CoRh$_3$ (space group No. 187) by DFT-r2SCAN → width of hyperbolic range 0.00 eV, mean interband ε2 from 800 to 2500 nm 84
Zr$_4$RhN$_2$ (space group No. 63) by DFT-r2SCAN → width of hyperbolic range 0.00 eV, mean interband ε2 from 800 to 2500 nm 40
LaNi$_3$Ga (space group No. 74) by DFT-r2SCAN → width of hyperbolic range 0.00 eV, mean interband ε2 from 800 to 2500 nm 48
Ca2La3Ir2 (space group C2/m) by DFT-r2SCAN → width of hyperbolic range 0.00 eV, mean interband ε2 from 800 to 2500 nm 35
La$_3$CuO (space group No. 62) by DFT-r2SCAN → width of hyperbolic range 0.00 eV, mean interband ε2 from 800 to 2500 nm 42
Sc$_6$Ir$_5$Ag (space group No. 71) by DFT-r2SCAN → width of hyperbolic range 0.00 eV, mean interband ε2 from 800 to 2500 nm 55
MgPd2In4 (space group R-3m) by DFT-r2SCAN → width of hyperbolic range 0.00 eV, mean interband ε2 from 800 to 2500 nm 42
ordered Sr$_{0.5}$Ca$_{0.5}$Pt$_4$B (space group No. 191) by DFT-r2SCAN → width of hyperbolic range 0.00 eV, mean interband ε2 from 800 to 2500 nm 36